LAK predicts that Ge3S2Se in I4/mmm has a unit cell volume (Z = 2) of 265.7 Å³. GGA-PBE predicts that lanthanum yttrium aluminum oxide (LaY₃Al₄O₁₂) in Im-3m has a unit cell volume (40 atoms) of 418.0 Å³.